DFT results

Calculations on trigonal GaB₂N₂P (space group P3m1) with hybrid DFT (HSE06) yield a density of states N(E) averaged over approximately E_F ± 0.4 eV of 0.080 states/eV per atom. Calculations on C10H10Br4MnN2 (space group C2/c) with r2SCAN+rVV10 yield a critical temperature for antiferromagnetic order of 0.88 K, a molecular-field ordering temperature of 2.6 K, a Curie–Weiss temperature of -3.9 K, a bandwidth of spin-wave excitations of 0.22 meV, a maximum magnon velocity of 0.13 km/s and a smallest spin wave velocity of 0.05 km/s.